Computed values

CaMnHf2Se6 (#5) by r²SCAN -> formation energy -1.55 eV per atom
BaAl2NbO6 (#121) by r²SCAN -> formation energy -2.83 eV per atom
C13H10Cl2N2PdS (#2) by r²SCAN+rVV10 -> formation energy 0.00 eV per atom
Li2PuPd2P2 (#166) by r²SCAN -> formation energy -0.96 eV per atom
PdAu2Zn (I4/mmm) by r²SCAN -> formation energy -0.26 eV per atom
VW2GeSi5 (Fmm2) by optB86b-vdW (remark: doubtful: it includes the strain energy of another functional's geometry) -> formation energy -0.29 eV per atom
Ti6VO12 (#2) by r²SCAN+U -> formation energy -3.13 eV per atom
Ti4Co3Zn (#47) by r²SCAN -> formation energy -0.34 eV per atom
Ce(NH3)6(BH4)3 (P21212) by r²SCAN+rVV10 -> formation energy -0.39 eV per atom
AuGeN (#166) by r²SCAN -> formation energy 0.03 eV per atom
Li2ScSbSe4 (#10) by r²SCAN -> formation energy -1.26 eV per atom
Y2Au3Sn (Pmm2) by r²SCAN -> formation energy -0.85 eV per atom
CsVF6 (#216) by WC (remark: doubtful: it includes the strain energy of another functional's geometry) -> formation energy -2.83 eV per atom
Ba3La4O9 (#146) by r²SCAN -> formation energy -3.29 eV per atom
Pb2TeO5 (C2/c) by HSE -> formation energy -1.07 eV per atom
Sc8As3Te4Se (#166) by r²SCAN -> formation energy -1.53 eV per atom